Computed values

BaDy2PdO5 in P4/mbm, Dy vacancy; r²SCAN with HSE06 band edges (remark: further charges may be stable); zero phonon line (electron capture at charge -2) 2.92 eV; relaxation energy (electron capture at charge -2) 0.77 eV; mean phonon energy (electron capture at charge -2) 60 meV; lower bound on the Huang Rhys factor (electron capture at charge -2) 12.9; classical barrier to nonradiative capture (electron capture at charge -2) 1.51 eV; emission peak if radiative (electron capture at charge -2) 2.15 eV
NaAu(IO3)4 in P1, V_Na; r²SCAN with HSE06 band edges; zero phonon line (electron capture at charge 0) 2.52 eV; relaxation energy (electron capture at charge 0) 1.15 eV; mean phonon energy (electron capture at charge 0) 41 meV; lower bound on the Huang Rhys factor (electron capture at charge 0) 27.9; classical barrier to nonradiative capture (electron capture at charge 0) 0.41 eV; emission peak if radiative (electron capture at charge 0) 1.37 eV
barium titanium oxide Ba2TiO4 in P21/c, Cr_Ti; HSE06 (remark: further charges may be stable); zero phonon line (electron capture at charge +1) 3.35 eV; relaxation energy (electron capture at charge +1) 1.12 eV; mean phonon energy (electron capture at charge +1) 91 meV; lower bound on the Huang Rhys factor (electron capture at charge +1) 12.4; classical barrier to nonradiative capture (electron capture at charge +1) 1.10 eV; emission peak if radiative (electron capture at charge +1) 2.23 eV
Sr4SbAsO in I4mm, As on O's site; r²SCAN+rVV10 with HSE06 band edges; zero phonon line (hole capture at charge -1) 1.55 eV; relaxation energy (hole capture at charge -1) 1.30 eV
ordered BeTe0.75Se0.25 in P-4m2, Se_i; r²SCAN with HSE06 band edges (remark: further charges may be stable); zero phonon line (hole capture at charge -2) 2.36 eV; relaxation energy (hole capture at charge -2) 0.97 eV; emission peak if radiative (hole capture at charge -2) 1.38 eV; emission width at 300 K (hole capture at charge -2) 0.55 eV
YAl3N4 in Cm, Mg on Y's site; HSE06; zero phonon line (electron capture at charge 0) 2.76 eV; relaxation energy (electron capture at charge 0) 0.84 eV; mean phonon energy (electron capture at charge 0) 67 meV; lower bound on the Huang Rhys factor (electron capture at charge 0) 12.5; classical barrier to nonradiative capture (electron capture at charge 0) 1.11 eV; emission peak if radiative (electron capture at charge 0) 1.93 eV
Ba6Sc2Al4O15 in P2/c, N on O's site, site 2e at 0 0.72 0.25; r²SCAN with HSE06 band edges (remark: further charges may be stable); zero phonon line (electron capture at charge 0) 3.11 eV; relaxation energy (electron capture at charge 0) 1.01 eV; mean phonon energy (electron capture at charge 0) 63 meV; lower bound on the Huang Rhys factor (electron capture at charge 0) 16.0; classical barrier to nonradiative capture (electron capture at charge 0) 1.10 eV; emission peak if radiative (electron capture at charge 0) 2.11 eV
rubidium copper titanium sulfide Rb2Cu2TiS4 in P42/mcm, Co_Cu; r²SCAN with HSE06 band edges (remark: further charges may be stable); zero phonon line (electron capture at charge +1) 1.82 eV; relaxation energy (electron capture at charge +1) 0.25 eV; mean phonon energy (electron capture at charge +1) 31 meV; lower bound on the Huang Rhys factor (electron capture at charge +1) 8.2; classical barrier to nonradiative capture (electron capture at charge +1) 2.41 eV; emission peak if radiative (electron capture at charge +1) 1.56 eV
In3PO4 in P63, Mg_In; r²SCAN with HSE06 band edges; zero phonon line (hole capture at charge 0) 0.68 eV; relaxation energy (hole capture at charge 0) 0.68 eV; mean phonon energy (hole capture at charge 0) 18 meV; lower bound on the Huang Rhys factor (hole capture at charge 0) 37.6; classical barrier to nonradiative capture (hole capture at charge 0) 0.00 eV
zirconium tin selenide Zr3Sn2Se8 in C2/m, Sn_Se, site 4i at 0.11 0 0.4; r²SCAN+rVV10 with HSE06 band edges (remark: further charges may be stable); zero phonon line (hole capture at charge 0) 0.47 eV; relaxation energy (hole capture at charge 0) 0.32 eV; mean phonon energy (hole capture at charge 0) 16 meV; lower bound on the Huang Rhys factor (hole capture at charge 0) 20.3; classical barrier to nonradiative capture (hole capture at charge 0) 0.02 eV
InTa(PO4)2(SO4) in Cc, Ti_Ta; r²SCAN with HSE06 band edges (remark: further charges may be stable); zero phonon line (electron capture at charge 0) 3.37 eV; relaxation energy (electron capture at charge 0) 1.28 eV; mean phonon energy (electron capture at charge 0) 81 meV; lower bound on the Huang Rhys factor (electron capture at charge 0) 15.7; classical barrier to nonradiative capture (electron capture at charge 0) 0.85 eV; emission peak if radiative (electron capture at charge 0) 2.09 eV
CaSeO4 in I41/a, N on O's site; r²SCAN with HSE06 band edges (remark: further charges may be stable); zero phonon line (electron capture at charge 0) 2.89 eV; relaxation energy (electron capture at charge 0) 2.53 eV
gallium aluminum nitride Ga2AlN3 in Imm2, Ni_Ga; r²SCAN with HSE06 band edges; zero phonon line (hole capture at charge -1) 2.31 eV; relaxation energy (hole capture at charge -1) 0.43 eV; mean phonon energy (hole capture at charge -1) 72 meV; lower bound on the Huang Rhys factor (hole capture at charge -1) 6.0; classical barrier to nonradiative capture (hole capture at charge -1) 2.04 eV; emission peak if radiative (hole capture at charge -1) 1.88 eV
aluminum nitride AlN in Fm-3m, Tm_Al; r²SCAN with HSE06 band edges; zero phonon line (hole capture at charge -1) 5.83 eV; relaxation energy (hole capture at charge -1) 0.71 eV; mean phonon energy (hole capture at charge -1) 101 meV; lower bound on the Huang Rhys factor (hole capture at charge -1) 7.0; classical barrier to nonradiative capture (hole capture at charge -1) 9.24 eV; emission peak if radiative (hole capture at charge -1) 5.12 eV
Ga4SiO8 in C2/m, Mn_Ga, site 4i at 0.46 0 0.28; r²SCAN with HSE06 band edges (remark: further charges may be stable); zero phonon line (electron capture at charge +1) 2.57 eV; relaxation energy (electron capture at charge +1) 1.25 eV; mean phonon energy (electron capture at charge +1) 85 meV; lower bound on the Huang Rhys factor (electron capture at charge +1) 14.6; classical barrier to nonradiative capture (electron capture at charge +1) 0.35 eV; emission peak if radiative (electron capture at charge +1) 1.32 eV
SrCuScSe2S in Cmcm, V_S; r²SCAN with HSE06 band edges (remark: further charges may be stable); zero phonon line (hole capture at charge +1) 0.81 eV; relaxation energy (hole capture at charge +1) 0.41 eV; mean phonon energy (hole capture at charge +1) 20 meV; lower bound on the Huang Rhys factor (hole capture at charge +1) 20.8; classical barrier to nonradiative capture (hole capture at charge +1) 0.10 eV; emission peak if radiative (hole capture at charge +1) 0.40 eV
ordered Hg0.125Cd0.875Te in F-43m, Te_Cd, site 24g at 0.0 0.25 0.25; HSE06 (remark: further charges may be stable); zero phonon line (electron capture at charge +1) 0.87 eV; relaxation energy (electron capture at charge +1) 0.39 eV; mean phonon energy (electron capture at charge +1) 15 meV; lower bound on the Huang Rhys factor (electron capture at charge +1) 26.6; classical barrier to nonradiative capture (electron capture at charge +1) 0.14 eV; emission peak if radiative (electron capture at charge +1) 0.48 eV
Sr2TbAlSe5 in Cmc21, Co on Al's site; r²SCAN+rVV10 with HSE06 band edges; zero phonon line (electron capture at charge 0) 1.71 eV; relaxation energy (electron capture at charge 0) 0.36 eV; mean phonon energy (electron capture at charge 0) 23 meV; lower bound on the Huang Rhys factor (electron capture at charge 0) 15.9; classical barrier to nonradiative capture (electron capture at charge 0) 1.24 eV; emission peak if radiative (electron capture at charge 0) 1.34 eV
Sb2S3 in P-1, V_S, site 2i at 0.28 0.43 0.61; r²SCAN+rVV10 with HSE06 band edges (remark: further charges may be stable; From another starting structure this defect rearranged the whole cell, so a lower form exists, its energies are upper limits, and its levels may be wrong); zero phonon line (electron capture at charge +2) 1.85 eV; relaxation energy (electron capture at charge +2) 1.09 eV; emission peak if radiative (electron capture at charge +2) 0.77 eV; emission width at 300 K (electron capture at charge +2) 0.56 eV
α-CuAlCl4, V_Cl; r²SCAN with HSE06 band edges; zero phonon line (electron capture at charge 0) 2.47 eV; relaxation energy (electron capture at charge 0) 0.91 eV; mean phonon energy (electron capture at charge 0) 35 meV; classical barrier to nonradiative capture (electron capture at charge 0) 0.67 eV; emission peak if radiative (electron capture at charge 0) 1.56 eV; emission width at 300 K (electron capture at charge 0) 0.55 eV
BS2 in P21/c, As_S, site 4e at 0.39 0.74 0.78; r²SCAN+rVV10 with HSE06 band edges; zero phonon line (hole capture at charge -1) 2.14 eV; relaxation energy (hole capture at charge -1) 0.15 eV; mean phonon energy (hole capture at charge -1) 87 meV; classical barrier to nonradiative capture (hole capture at charge -1) 6.50 eV; emission peak if radiative (hole capture at charge -1) 1.99 eV; emission width at 300 K (hole capture at charge -1) 0.28 eV
Na3SiSe4 in P21/c, Na vacancy, site 4e at 0.43 0.61 0.48; r²SCAN+rVV10 with HSE06 band edges (remark: further charges may be stable); zero phonon line (electron capture at charge 0) 1.74 eV; relaxation energy (electron capture at charge 0) 0.51 eV; mean phonon energy (electron capture at charge 0) 32 meV; lower bound on the Huang Rhys factor (electron capture at charge 0) 16.2; classical barrier to nonradiative capture (electron capture at charge 0) 0.73 eV; emission peak if radiative (electron capture at charge 0) 1.22 eV
wolframite-type ScTaO4, Sc_i; r²SCAN with HSE06 band edges; zero phonon line (hole capture at charge +2) 4.18 eV; relaxation energy (hole capture at charge +2) 0.61 eV; mean phonon energy (hole capture at charge +2) 73 meV; lower bound on the Huang Rhys factor (hole capture at charge +2) 8.3; classical barrier to nonradiative capture (hole capture at charge +2) 5.21 eV; emission peak if radiative (hole capture at charge +2) 3.57 eV
YScO3 in Ibca, F on O's site, site 16f at 0.11 0.15 0.87; HSE06; zero phonon line (hole capture at charge 0) 4.85 eV; relaxation energy (hole capture at charge 0) 1.24 eV; mean phonon energy (hole capture at charge 0) 54 meV; lower bound on the Huang Rhys factor (hole capture at charge 0) 23.1; classical barrier to nonradiative capture (hole capture at charge 0) 2.62 eV; emission peak if radiative (hole capture at charge 0) 3.61 eV